Simulation summary

With DFT (LDA), we obtain for ordered W₀.₅Mo₀.₅S₁.₅Se₀.₅ (P3m1) a cell volume of 105.4 Å³ and a number of atoms in the cell of 6. With r²SCAN+D3, we obtain for B2 ScRh (Pm3̄m) a volume of the unit cell (2 atoms) of 32.52 Å³. With GFN1-xTB (tight binding), we obtain for AuRh₇ (Fm3̄m) a unit cell volume of 471.1 Å³, a number of formula units Z of 4 and a volume per atom of 14.72 Å³. Calculations on AuCu3Sn4 (C2/m) with PET-OMat-S (machine-learned potential) yield a unit cell volume (16 atoms) of 329.8 Å³.